Simulation summary

We ran r2SCAN on Ca3Zn4Ga2 in C2/m and found that its conventional cell volume is 385.7 Å³ and its number of atoms in the cell is 18.
When α-cristobalite SiO2 is calculated with non-SCC DFTB (tight binding), the conventional cell volume is 162.2 Å³ and the number of formula units Z is 4.